Calculated properties

* CNSi₂V₄ (P3̄m1): r2SCAN meta-GGA atomic volume 11.1 Å3/atom
* CaAl2As2 (R-3m): HSE06+D3 atomic volume 22.3 Å3/atom